DFT results

r²SCAN+rVV10 gives Sr4SnSe5 (I4) a formation energy of -1.99 eV/atom.
r²SCAN+rVV10 predicts that C13H4BF10NO2S (P-1) has a formation energy of -0.76 eV/atom.